Computed values

According to r2SCAN with HSE06 band edges, Al on Si's site in Ba2ZnSi2O7 (C2/c) (in the growth that favours it most) (remark: further charges may be stable) has a formation energy (EF = Eg/2) of 0.32 eV.
At the HSE level, H vacancy in C15H10CdO6 (P2/c) (site 4g at 0.47 0.07 0.1) shows a (+/0) donor level above the valence band of 0.18 eV and a donor ionization energy (+/0) of 3.13 eV.
At the r²SCAN level, a (111) slab of rock salt lutetium monoselenide (terminated by half a plane of Se over Lu) shows an isotropic part of the surface stress tensor (positive for tension) of 1.8 N/m.
According to r2SCAN+rVV10, tetragonal calcium bismuth telluride (Ca4Bi2Te) (I-42d) (600 K) has a lattice heat conductivity of 0.76 W m-1 K-1, a phonon thermal conductivity of the isotopically pure crystal of 0.77 W m-1 K-1, a polycrystalline lattice thermal conductivity (100 nm grain size) of 0.66 W m-1 K-1, a lattice heat diffusivity of 0.58 mm²/s, a constant-volume volumetric heat capacity ρc_v of 1.32 MJ/(m³ K) and a heat-capacity-weighted anharmonic linewidth-to-frequency ratio in percent of 5.8.